First-principles data

Q: What does r2SCANh give for CaSiAs2 in I-42d, #122?
A: The total magnetic moment is 0.00 μB per formula unit.

Task: estimate the B3LYP result for AgFeO2 in Cmcm.
Answer: total magnetic moment 0.00 μB per formula unit

Q: What does r2SCAN+rVV10 give for KCuP2S6 in P1?
A: The total magnetic moment is 0.00 μB per formula unit.

Task: estimate the LDA+U result for SrEuAu2P2 in Imm2, #44 (remark: another spin order may be lower).
Answer: total magnetic moment 7.05 μB per formula unit